Calculated properties

YHf3N4 (space group #166), (01-15) surface
functional: r2SCAN
electron work function: 2.40 eV

Hf2ZnC (space group R-3m), (11-20) surface, 8.1 Å film
functional: HSE06
electron work function: 3.23 eV

HgSbAs (space group #160), (10-17) surface, As-terminated, with Sb beneath
functional: r2SCAN+rVV10
electron work function: 4.69 eV

Ag2Au3 (space group P4/m), (100) surface
functional: r2SCAN
electron work function: 4.80 eV

CaZnSi (space group #194), (0001) surface, terminated by half a layer of Ca, with ZnSi beneath
functional: r2SCAN
electron work function: 1.55 eV

MgRuNiAl (space group #216), (110) surface, 16.8 Å film
functional: HSE12
electron work function: 4.38 eV

Ca4Ni3C5 (space group #12), (100) surface, Ca-terminated, with C beneath
functional: r2SCAN
electron work function: 2.57 eV

Ta5Cu (space group #12), (110) surface, 6.4 Å film
functional: HSE06
electron work function: 4.05 eV

C49 titanium disilicide (space group #63), (111) surface
functional: r2SCAN
electron work function: 4.32 eV
lab value: TiSi2 (Fddd): work function 3.95 eV

Pt5Ni, film with its surfaces parallel to the (010) planes, about 12 Å thick
functional: r2SCAN
remark: doubtful
electron work function: 5.60 eV